Calculations on glassy Sb11Te59Se30 with r²SCAN+rVV10 (remark: a learned potential made the glass; its conductivities tend to be high) yield a Cahill-Pohl minimum thermal conductivity at 300 K of 0.23 W/(m K), a Cahill-Pohl minimum thermal conductivity at high temperature of 0.24 W/(m K), a longitudinal speed of sound of 2.18 km/s and a transverse speed of sound of 1.14 km/s. Calculations on glassy (SiO2)0.79(TiO2)0.21 with r²SCAN+rVV10 (remark: a learned potential made the glass; the cells have voids) yield a Cahill-Pohl minimum thermal conductivity at 300 K of 0.97 W/(m K), a Cahill-Pohl minimum thermal conductivity at high temperature of 1.1 W/(m K), a longitudinal speed of sound of 5.36 km/s and a transverse speed of sound of 3.21 km/s. With r²SCAN+rVV10, we obtain for amorphous As44Ge20Se36 (remark: a learned potential made the glass; its conductivities tend to be high) a Cahill-Pohl minimum thermal conductivity at 300 K of 0.31 W/(m K), a Cahill-Pohl minimum thermal conductivity at high temperature of 0.31 W/(m K), a longitudinal speed of sound of 2.47 km/s and a transverse speed of sound of 1.34 km/s. With r²SCAN+rVV10, we obtain for glassy Si22C46H32 (at.%, density 2.333 g/cm³) (remark: a learned potential made the glass) a Cahill-Pohl minimum thermal conductivity at 300 K of 1.8 W/(m K), a Cahill-Pohl minimum thermal conductivity at high temperature of 2.8 W/(m K), a longitudinal speed of sound of 9.50 km/s and a transverse speed of sound of 5.65 km/s. Calculations on amorphous Zn64Sn29Ga7 oxide with r²SCAN+rVV10 (remark: a learned potential made the glass) yield a Cahill-Pohl minimum thermal conductivity at 300 K of 0.95 W/(m K), a Cahill-Pohl minimum thermal conductivity at high temperature of 1.1 W/(m K), a longitudinal speed of sound of 5.04 km/s and a transverse speed of sound of 2.55 km/s. With r²SCAN+rVV10, we obtain for glassy (SiO2)0.667(B2O3)0.3(Al2O3)0.033 (remark: a learned potential made the glass; the cells have voids) a Cahill-Pohl minimum thermal conductivity at 300 K of 0.98 W/(m K), a Cahill-Pohl minimum thermal conductivity at high temperature of 1.1 W/(m K), a longitudinal speed of sound of 5.20 km/s and a transverse speed of sound of 3.07 km/s. With r²SCAN+rVV10, we obtain for glassy (ZrO2)0.561(Sc2O3)0.134(HfO2)0.22(Al2O3)0.085 (remark: a learned potential made the glass) a Cahill-Pohl minimum thermal conductivity at 300 K of 1.1 W/(m K), a Cahill-Pohl minimum thermal conductivity at high temperature of 1.3 W/(m K), a longitudinal speed of sound of 6.04 km/s and a transverse speed of sound of 3.13 km/s. Calculations on amorphous Ta50Bi34Ti16 oxide with r²SCAN+rVV10 (remark: a learned potential made the glass) yield a Cahill-Pohl minimum thermal conductivity at 300 K of 0.68 W/(m K), a Cahill-Pohl minimum thermal conductivity at high temperature of 0.72 W/(m K), a longitudinal speed of sound of 3.63 km/s and a transverse speed of sound of 1.94 km/s. With r²SCAN+rVV10, we obtain for glassy (SnO2)0.61(ZnO)0.39 (remark: a learned potential made the glass) a Cahill-Pohl minimum thermal conductivity at 300 K of 0.97 W/(m K), a Cahill-Pohl minimum thermal conductivity at high temperature of 1.1 W/(m K), a longitudinal speed of sound of 5.29 km/s and a transverse speed of sound of 2.65 km/s. Calculations on glassy (Al2O3)0.835(SiO2)0.165 with r²SCAN+rVV10 (remark: a learned potential made the glass) yield a Cahill-Pohl minimum thermal conductivity at 300 K of 1.4 W/(m K), a Cahill-Pohl minimum thermal conductivity at high temperature of 1.9 W/(m K), a longitudinal speed of sound of 8.04 km/s and a transverse speed of sound of 4.45 km/s. With r²SCAN+rVV10, we obtain for glassy Hf18.18Si18.18N18.18O45.45 (at.%) (remark: a learned potential made the glass) a Cahill-Pohl minimum thermal conductivity at 300 K of 0.96 W/(m K), a Cahill-Pohl minimum thermal conductivity at high temperature of 1.1 W/(m K), a longitudinal speed of sound of 5.08 km/s and a transverse speed of sound of 2.76 km/s. With r²SCAN+rVV10, we obtain for glassy (SiO2)0.969(Al2O3)0.031 (remark: a learned potential made the glass; the cells have voids) a Cahill-Pohl minimum thermal conductivity at 300 K of 1.1 W/(m K), a Cahill-Pohl minimum thermal conductivity at high temperature of 1.2 W/(m K), a longitudinal speed of sound of 6.10 km/s and a transverse speed of sound of 3.65 km/s.